Computed values

Na3MgNi4O8 (P2/m) by r²SCAN → volume of the conventional unit cell (Z = 1) 153.0 Å³, volume per atom 9.560 Å³
Se (C2221, orthorhombic) by rev-vdW-DF2 → volume of the conventional unit cell 226.9 Å³, number of atoms in the cell 8
WMo3Se4Te4 (P3m1) by r2SCAN+D3(BJ) → volume of the conventional unit cell 274.1 Å³, number of formula units Z 1
In2At3 (I41/amd) by PBEsol → volume of the conventional unit cell (Z = 4) 768.7 Å³
SnSi3 (P3m1, trigonal) by WC → volume of the conventional unit cell 94.72 Å³, number of formula units Z 1
ordered LaAs0.2P0.8 (Immm, orthorhombic) by r2SCAN+rVV10 → volume of the conventional unit cell (20 atoms) 560.6 Å³, volume per atom 28.03 Å³
GaAlAs2 (P3m1) by PET-OMat-S+D3(BJ) (machine-learned potential) → volume of the conventional unit cell 91.39 Å³, number of atoms in the cell 4
Mn2Mo (C2/m, monoclinic) by PBEsol → volume of the conventional unit cell (Z = 4) 148.2 Å³
LaCuSi (P-6m2, hexagonal) by PBEsol → volume of the conventional unit cell (Z = 1) 61.95 Å³
TiNb2MoN4 (R-3m, rhombohedral) by PBE → volume of the conventional unit cell (hexagonal axes, Z = 3) 248.4 Å³, volume per atom 10.35 Å³
MgPt4Zn3 (P4/mmm) by r²SCAN → volume of the conventional unit cell 115.4 Å³, number of atoms in the cell 8
Ge2ZrTiO6 (P4mm, tetragonal) by PBEsol → volume of the conventional unit cell 129.7 Å³, number of formula units Z 1, volume per atom 12.97 Å³
Zr8Si3Ge (P422) by MACE-MPA-0 (machine-learned potential) → volume of the conventional unit cell 234.6 Å³, number of atoms in the cell 12
AlBSb2 (R3m, rhombohedral) by r²SCAN → volume of the conventional unit cell (hexagonal axes) 569.5 Å³, number of atoms in the cell 24
Zn3Si2GeP6 (P31m) by r²SCAN → volume of the conventional unit cell (Z = 1) 233.0 Å³
GeSn2SSe2 (P3m1, trigonal) by r2SCAN+rVV10 → volume of the conventional unit cell (Z = 1) 149.5 Å³